| formula | space group | functional | remark | result |
|---|---|---|---|---|
| Hf2NS | Pmm2 | MS2 | - | volume of the unit cell 57.24 Å³; number of atoms in the cell 4; volume per atom 14.31 Å³ |
| CsSc(SeO3)2 | Pnma | HSE06 hybrid DFT | - | volume of the unit cell (Z = 4) 718.0 Å³ |
| Hf5ZrFe8In2 | C2/m | r2SCAN meta-GGA | - | volume of the unit cell 481.4 Å³; number of formula units Z 2 |
| Ag8Ga | I4/mmm | GFN1-xTB (tight binding) | - | volume of the unit cell 336.2 Å³; number of atoms in the cell 18 |
| NaNbSeS | P63mc | r²SCAN+rVV10 | - | volume of the unit cell (Z = 2) 151.0 Å³ |
| ScAlBN3 | P-3m1 | PET-OMat-S (machine-learned potential) | - | volume of the unit cell 125.6 Å³; number of formula units Z 2; volume per atom 10.47 Å³ |
| Mo6RuCo | Pm-3 | HISS | doubtful | volume of the unit cell (8 atoms) 117.7 Å³ |
| Pb4Zn2SnTe7 | R3m | DFT (PBEsol) | - | volume of the unit cell (hexagonal axes, 42 atoms) 1250 Å³ |
| ordered Sc0.25In0.25Al0.5N | Pm | DFT (PBE) | - | volume of the unit cell (8 atoms) 101.8 Å³; volume per atom 12.73 Å³ |
| YVO2(SeO3)2 | P21/c | HSE06 hybrid DFT | - | volume of the unit cell (48 atoms) 795.8 Å³ |
| In3Al2NP4 | Imm2 | DFT (PBEsol) | - | volume of the unit cell (Z = 2) 415.1 Å³; volume per atom 20.75 Å³ |
| Be2NiPdO6 | R3 | PET-OMat-S (machine-learned potential) | - | volume of the unit cell (hexagonal axes) 271.8 Å³; number of atoms in the cell 30 |